r2SCAN predicts that Cd2Fe3B (space group P4_132) has a theoretical density of 8.36 g/cm^3, an energy relative to the most stable decomposition products of 386 meV/atom, a cohesion energy of 3.45 eV atom⁻¹ and a DOS at the Fermi level of 0.37 per eV per atom.
r2SCAN predicts that niobium sesquioxide (space group R-3) has a theoretical density of 5.69 g/cm^3, an energy relative to the most stable decomposition products of -24 meV/atom and a cohesion energy of 6.86 eV atom⁻¹.
r2SCAN predicts that Ce4Mo4Al7C3 (space group P-1) has a theoretical density of 6.24 g/cm^3.
HSE06 gives CdPrCsTe3 (space group Cmcm) a theoretical density of 5.24 g/cm^3 and an energy relative to the most stable decomposition products of -12 meV/atom. Measurements on it find a density of 5.515 g/cm³ (orthorhombic, calculated from X-ray cell).
r2SCAN gives yttrium orthoaluminate (space group Pnma) a theoretical density of 5.35 g/cm^3, an energy relative to the most stable decomposition products of -2 meV/atom and a cohesion energy of 6.88 eV atom⁻¹. When YAlO3 (Pnma) is measured, the density is 5.35 g/cm³ (perovskite, from unit-cell volume).
r²SCAN+rVV10 predicts that Ti2CO2 (space group C2/m) has a theoretical density of 4.05 g/cm^3, an energy relative to the most stable decomposition products of 174 meV/atom and a cohesion energy of 6.93 eV atom⁻¹.
r2SCAN gives Nb7B2 (space group P4/mbm) a theoretical density of 8.20 g/cm^3, an energy relative to the most stable decomposition products of 79 meV/atom, a cohesion energy of 6.70 eV atom⁻¹ and a DOS at the Fermi level of 0.71 per eV per atom.
r2SCAN gives cubic spinel Zn2GeO4 (space group Fd-3m) a theoretical density of 6.15 g/cm^3, an energy relative to the most stable decomposition products of 44 meV/atom and a cohesion energy of 4.31 eV atom⁻¹. In the lab, Zn2GeO4 (R-3) shows a density of 4.823 g/cm³.
r2SCAN gives MnCoSi2 (space group P21) a theoretical density of 6.35 g/cm^3, an energy relative to the most stable decomposition products of 51 meV/atom, a cohesion energy of 4.69 eV atom⁻¹ and a DOS at the Fermi level of 0.30 per eV per atom.
r2SCAN gives RbNaAg2Se2Te4 (space group C2) a theoretical density of 5.136 g/cm^3, a mean nearest-neighbour distance of 2.819 angstrom, a length of lattice vector a of 6.890 angstrom, a b-axis lattice constant of 10.78 angstrom, a c-axis lattice parameter of 8.838 angstrom and a β angle of the conventional unit cell of 102.0 °.
r2SCAN predicts that spinel disodium tungstate has a theoretical density of 5.20 g/cm^3, an energy relative to the most stable decomposition products of -78 meV/atom and a cohesion energy of 5.41 eV atom⁻¹.
r2SCAN gives Zr3CBi (space group Cmcm) a theoretical density of 8.42 g/cm^3, an energy relative to the most stable decomposition products of -42 meV/atom, a cohesion energy of 6.11 eV atom⁻¹ and a DOS at the Fermi level of 0.45 per eV per atom.
r²SCAN+rVV10 predicts that Al2Ir2Ba (space group P4/nmm) has a theoretical density of 9.53 g/cm^3, an energy relative to the most stable decomposition products of 84 meV/atom, a cohesion energy of 5.71 eV atom⁻¹ and a DOS at the Fermi level of 0.37 per eV per atom.
r²SCAN+U predicts that Ba2LaCu2NbO8 (space group I4/mcm) has a theoretical density of 6.65 g/cm^3 and an energy relative to the most stable decomposition products of -18 meV/atom.
PBEsol gives Ca2ZnGeO5 (space group Pnma) a theoretical density of 4.30 g/cm^3, an energy relative to the most stable decomposition products of 166 meV/atom and a DOS at the Fermi level of 0.03 per eV per atom.
r2SCAN predicts that Dion–Jacobson Nb2LaRbO7 (space group P4/mmm) has a theoretical density of 5.15 g/cm^3, an energy relative to the most stable decomposition products of 20 meV/atom and a cohesion energy of 6.49 eV atom⁻¹.
r2SCAN gives Ga3NiYCa (space group I-4m2) a theoretical density of 5.38 g/cm^3, an energy relative to the most stable decomposition products of 14 meV/atom, a cohesion energy of 3.87 eV atom⁻¹ and a DOS at the Fermi level of 0.52 per eV per atom.
r2SCAN gives CdAu2GeTe4 (space group Pmm2) a theoretical density of 7.128 g/cm^3 and a mean nearest-neighbour distance of 2.695 angstrom.
r2SCAN gives SrTa2N4 (space group Cmcm) a theoretical density of 9.57 g/cm^3, an energy relative to the most stable decomposition products of 2 meV/atom and a cohesion energy of 6.55 eV atom⁻¹.
PBEsol predicts that C14 SrMg2 (space group P63/mmc) has a theoretical density of 2.47 g/cm^3, an energy relative to the most stable decomposition products of -38 meV/atom and a DOS at the Fermi level of 0.72 per eV per atom.
r2SCAN gives SnZn2Te2Se2 (space group P2) a theoretical density of 5.429 g/cm^3, a mean nearest-neighbour distance of 2.543 angstrom, a length of lattice vector a of 5.846 angstrom, a b-axis lattice constant of 5.840 angstrom, a c-axis lattice parameter of 5.940 angstrom and a β angle of the conventional unit cell of 92.05 °.
r2SCAN predicts that zircon-type europium(III) arsenate has a theoretical density of 5.85 g/cm^3.
r²SCAN+rVV10 gives a-ZTO (Zn:Sn = 54:46) (remark: a learned potential made the glass) a density (d) of 6.243 g/cm^3, an elastic modulus of 114.874 GPa, an average number of nearest neighbors per cation of 5.163, an average nearest-neighbor bond length of 2.045 angstrom and an E_form of -1.675 eV atom⁻¹.
r2SCAN gives Cr2C (space group Pbcn) (no spin) a theoretical density of 6.65 g/cm^3, a cohesion energy of 4.79 eV atom⁻¹ and a DOS at the Fermi level of 0.787 per eV per atom.
r²SCAN+rVV10 gives carbon diselenide (space group P4_2/mnm) (started as P42/mnm) a theoretical density of 3.151 g/cm^3, a mean nearest-neighbour distance of 1.691 angstrom, a length of lattice vector a of 5.522 angstrom, a c-axis lattice parameter of 5.875 angstrom and a minimum pair distance r_min around C sites of 1.691 angstrom.
r²SCAN+rVV10 gives a-Si28.9Ca14.9O23N33.1 (remark: a learned potential made the glass) a mass per unit volume of 2.92 g/cm^3.
r²SCAN+rVV10 predicts that SnMg2Se4 (space group Imma) has a theoretical density of 4.62 g/cm^3 and a cohesion energy of 3.54 eV atom⁻¹.
r2SCAN gives SnCsSb (space group Pnma) a theoretical density of 4.38 g/cm^3, an energy relative to the most stable decomposition products of 30 meV/atom and a cohesion energy of 2.58 eV atom⁻¹.
r²SCAN+rVV10 predicts that In2GaTe4 (space group I-42m) (remark: elastically unstable) has a theoretical density of 5.56 g/cm^3.
r2SCAN predicts that FeMnCr2 (space group Pmmm) has a theoretical density of 7.21 g/cm^3.
r²SCAN+rVV10 gives amorphous germanium-silicon-tellurium (27 at.% Ge, 42 at.% Si and 31 at.% Te) (remark: a learned potential made the glass) a mass per unit volume of 4.39 g/cm^3.
r²SCAN+rVV10 predicts that amorphous Sb25Si20Ge13Se42 (remark: a learned potential made the glass) has a density (d) of 4.378 g/cm^3, an elastic modulus of 22.046 GPa, a mean coordination of 2.940, an average nearest-neighbor bond length of 2.501 angstrom and an E_form of -0.145 eV atom⁻¹.